* AgCd2AlSe4 [P1], P1 order with 50% unlike pairs: AM05 (remark: doubtful: it includes the strain energy of another functional's geometry) ΔE relative to the Cm configuration 0.620 meV/atom
* CoRuCu<sub>10</sub> [Cm, no. 8], Imm2 site ordering: PET-OMat-S (machine-learned potential) ΔE relative to the Cm configuration -7.847 meV/atom